Simulation summary

Compound & Space group & Case & Method & Remark & Result & measured \\
\hline
Ce3Ga3Ge2O10S3 & P-62c & - & revPBE & - & cell volume per atom 16.5 Å^3/atom & - \\
rhombohedral ZrCl (zirconium(I) chloride) & R-3m & - & r2SCAN+rVV10 & - & reflectivity at 450 nm 39 %; reflectivity at 550 nm 34 %; reflectivity at 633 nm 33 %; reflectivity at 650 nm 33 % & - \\
ZnO & P63mc & - & r²SCAN & - & energy above the hull (EAH) 6 meV/atom; cohesive energy of the solid 3.79 eV/atom; theoretical density 5.73 g/cc & ZnO (wurtzite, P63mc): cohesive energy 3.76 eV per atom; ZnO (zincite, P63mc): density 5.61 g/cm³ \\
triclinic CoV3O8 & P1 & - & r2SCAN+U & - & electron DOS mass mde 7.2 m0; effective density of states in the conduction band at 300 K 4.9e+20 cm⁻³; energy offset of the next same-spin conduction band 0.15 eV; mh* 6.3 m0; effective hole mass for density of states calculations 7.0 m0; Nv at 300 K 4.7e+20 cm⁻³ & - \\
double perovskite La2MgPtO6 & - & CB electrons & r2SCAN + SOC & - & (S²σ/τ)_max at T = 300 K 15 ×10¹⁰ W/(m K² s); (S²σ/τ)_max at T = 600 K 28 ×10¹⁰ W/(m K² s); (S²σ/τ)_max at T = 900 K 32 ×10¹⁰ W/(m K² s) & - \\
Zr4VZn3 & P4/mmm & - & r2SCAN + SOC & - & V orbital moment for magnetization along the c axis -0.045 μ_B; orbital magnetic moment of vanadium with spins along the a axis -0.038 μ_B & - \\
cubic GdHO (gadolinium hydride oxide) & F-43m & - & r²SCAN & - & ΔEf -2.41 eV/atom & - \\
Sr2CaTeO6 & P21/c & holes & r2SCAN + SOC & The holes are so heavy that they may hop rather than move in bands, which the calculation assumes & absolute Seebeck coefficient S(T = 300 K) at doping level N = 1e+18 cm⁻³ 805 uV/K; absolute Seebeck coefficient S(T = 300 K) at doping level N = 1e+19 cm⁻³ 607 uV/K; absolute Seebeck coefficient S(T = 300 K) at doping level N = 1e+20 cm⁻³ 409 uV/K; absolute Seebeck coefficient S(T = 300 K) at doping level N = 1e+21 cm⁻³ 212 uV/K & - \\
monoclinic GeCu2O4 & C2/c & - & PBEsol+DMFT & - & maximum dynamically screened moment of a d shell in the paramagnetic state 0.856 μ_B; largest instantaneous d-shell moment m_inst 0.939 μ_B & - \\
Li2TiF6 & P42/mnm & holes & r2SCAN + SOC & - & absolute Seebeck coefficient S(T = 600 K) at doping level N = 1e+18 cm⁻³ 757 uV/K; absolute Seebeck coefficient S(T = 600 K) at doping level N = 1e+19 cm⁻³ 559 uV/K; absolute Seebeck coefficient S(T = 600 K) at doping level N = 1e+20 cm⁻³ 362 uV/K; absolute Seebeck coefficient S(T = 600 K) at doping level N = 1e+21 cm⁻³ 179 uV/K & - \\
cubic ordered Mg0.5Zn0.5Rh & Fm-3m & - & r²SCAN & - & Rh 4d partial density of states at the Fermi level per eV per Rh atom 0.66; Zn 3d partial density of states at the Fermi level per eV per Zn atom 0.023 & - \\
orthorhombic YCo2GaC & Cmcm & - & r²SCAN & - & electric field gradient (EFG) Vzz at gallium nuclei 6.14 ×10²¹ V/m²; EFG asymmetry (Ga) 0.21; absolute value of the nuclear quadrupole coupling constant of gallium 25.4 MHz; highest Ga NQR frequency 12.8 MHz; electric field gradient (EFG) Vzz at carbon nuclei -2.73 ×10²¹ V/m²; EFG asymmetry (C) 0.33 & - \\